| Formula | Space group | Theory | Result |
|---|---|---|---|
| YSbO2I2 | Cm | r²SCAN+rVV10 | conventional cell volume (12 atoms) 288.2 Å³ |
| MoAlGe | I4mm | HSE06 | conventional cell volume 89.33 Å³; number of formula units Z 2 |
| NaH2Cl3 | P21/m | r²SCAN+rVV10 | conventional cell volume 241.3 Å³; number of atoms in the cell 12 |
| laurite (ruthenium disulfide) | - | HSE06 | conventional cell volume (Z = 4) 175.4 Å³ |
| mercury sulfide | P63mc | r2SCAN | conventional cell volume (20 atoms) 521.2 Å³; volume per atom 26.06 Å³ |
| BeCd2Te3 | Cmc21 | PET-MAD-S 1.6 (machine-learned potential) | conventional cell volume 725.8 Å³; number of atoms in the cell 24 |
| SnSi7 | R3 | PET-OMAD-S (machine-learned potential) | conventional cell volume (hexagonal axes, 24 atoms) 459.4 Å³ |
| Cs2SnZn2Te4 | C2/m | PBEsol+U | conventional cell volume (18 atoms) 622.6 Å³ |
| LiUOsO6 | R3 | r2SCAN | conventional cell volume (hexagonal axes, Z = 3) 335.1 Å³; volume per atom 12.41 Å³ |
| Rb3AgAu2Bi2 | C2/m | r²SCAN+rVV10 | conventional cell volume (Z = 2) 531.4 Å³ |
| Sc2InAlN4 | P4mm | r2SCAN | conventional cell volume 88.95 Å³; number of atoms in the cell 8; volume per atom 11.12 Å³ |
| InGaSb | P63/mmc | rVV10 | conventional cell volume 158.8 Å³; number of atoms in the cell 6 |
| VNiP | Pnma | r2SCAN | conventional cell volume (12 atoms) 139.9 Å³ |
| Pt8Si | I4/mmm | PET-MAD-S 1.6 (machine-learned potential) | conventional cell volume (Z = 2) 270.3 Å³ |
| NbSn2PtSe8 | P2/m | SCAN+rVV10 | conventional cell volume (Z = 1) 298.5 Å³ |
| BaAgScSe3 | Pnma | r²SCAN+rVV10 | conventional cell volume (Z = 4) 609.8 Å³ |
| Sr9In2As6Te3 | C2/m | r²SCAN+rVV10 | conventional cell volume (Z = 2) 1296 Å³; volume per atom 32.39 Å³ |
| GdMgAgZn | F-43m | PBE | conventional cell volume 340.3 Å³; number of formula units Z 4 |
| zincblende cadmium selenide | F-43m | r2SCAN | conventional cell volume 230.7 Å³; number of formula units Z 4 |
| Sr2Bi3FeO12 | P-31m | r2SCAN | conventional cell volume (36 atoms) 544.7 Å³ |
| Cu4TeI2 | P-3m1 | HSE06+D3 | conventional cell volume 155.9 Å³; number of atoms in the cell 7 |
| Y6PN2S3 | C2/m | r2SCAN | conventional cell volume 461.8 Å³; number of atoms in the cell 24; volume per atom 19.24 Å³ |
| strontium bromide | Pnma | PBEsol | conventional cell volume (12 atoms) 405.1 Å³ |
| Sr | Im-3m | r2SCAN | conventional cell volume (2 atoms) 111.7 Å³ |
| HgIn2Te4 | I-42m | HSEsol | conventional cell volume (14 atoms) 479.1 Å³ |
| lead(II) oxide | P63mc | rVV10 | conventional cell volume 174.2 Å³; number of atoms in the cell 8 |
| CuHgSbSe3 | Cc | r²SCAN+rVV10 | conventional cell volume 583.4 Å³; number of atoms in the cell 24; volume per atom 24.31 Å³ |
| AgAuBi8 | C222 | r2SCAN | conventional cell volume 604.4 Å³; number of formula units Z 2; volume per atom 30.22 Å³ |
| Cu3Hg2Be2In2AlTe10 | C2 | HSE06 | conventional cell volume (Z = 2) 1158 Å³ |
| MgV2Ir3 | P4/mmm | r2SCAN | conventional cell volume (6 atoms) 84.92 Å³ |
| Mn2Fe5 | P-1 | PBEsol | conventional cell volume (Z = 2) 150.3 Å³ |
| TiTaC2 | I41/amd | r2SCAN | conventional cell volume (Z = 4) 170.4 Å³ |